Q: What does r2SCAN+rVV10 give for a Cu(111) [Fm-3m]/BN(0001) [P63/mmc] junction, fit 2 (remark: this method failed a lab check: work of separation)?
A: The ideal work of separation is 0.469 J/m2.

Task: estimate the r2SCAN+rVV10 result for an Au(110) [Fm-3m]/Bi2MgO6(110) [P42/mnm] junction (remark: this method failed a lab check: work of separation).
Answer: ideal work of separation 1.56 J/m2

Q: What does r2SCAN+rVV10 give for a SrMg2As2(10-11) [P-3m1]/CuInS2(103) [I-42d] junction?
A: The ideal work of separation is 0.893 J/m2, the minimum interfacial distance is 2.39 Å and the interfacial dipole is -2.39 eV.

Task: estimate the r2SCAN+rVV10 result for a Pm(0001) [P63/mmc]/NbN(100) [Fm-3m] junction.
Answer: ideal work of separation 2.43 J/m2, minimum interfacial distance 2.42 Å and contact potential difference V_CPD 0.20 eV

Q: What does r2SCAN+rVV10 give for a PbS(100) [Fm-3m]/MgS(100) [Fm-3m] junction?
A: The ideal work of separation is 0.401 J/m2, the minimum interfacial distance is 2.74 Å and the interfacial dipole is -0.242 eV.

Task: estimate the r2SCAN+rVV10 result for Fm-3m Pt(111) on Cmmm BiTi8O7(010), fit 2.
Answer: ideal work of separation 3.74 J/m2, minimum interfacial distance 2.44 Å and contact potential difference V_CPD 2.69 eV

Q: What does r2SCAN+rVV10 give for a NiSb(10-10) [P63/mmc]/Cr2AlC(0001) [P63/mmc] junction?
A: The ideal work of separation is 2.80 J/m2, the minimum interfacial distance is 2.54 Å and the contact potential difference V_CPD is -0.08 eV.

Q: What does r2SCAN+rVV10 give for a ZnTe(110) [F-43m]/PbSe(100) [Fm-3m] junction, fit 4?
A: The ideal work of separation is 0.266 J/m2, the minimum interfacial distance is 2.55 Å and the interfacial dipole is 0.639 eV.

Task: estimate the r2SCAN+rVV10 result for a LaNi2(111) [Fd-3m]/Ti3Al(0001) [P63/mmc] junction.
Answer: ideal work of separation 2.86 J/m2, minimum interfacial distance 2.63 Å and contact potential difference V_CPD -0.963 eV

Task: estimate the r2SCAN+rVV10 result for a Ta(110) [Im-3m]/SnSe(010) [Cmcm] junction (remark: this method failed a lab check: work of separation).
Answer: ideal work of separation 2.60 J/m2

Task: estimate the r2SCAN+rVV10 result for a Sr2SnS4(010) [Ama2]/Sb2Se3(100) [Pnma] junction.
Answer: ideal work of separation 0.34 J/m2, minimum interfacial distance 2.99 Å and interfacial dipole -0.39 eV

Task: estimate the r2SCAN+rVV10 result for a Ta2GaC(0001) [P63/mmc]/CdS(0001)A [P63mc] junction (remark: this method failed a lab check: work of separation).
Answer: ideal work of separation 2.44 J/m2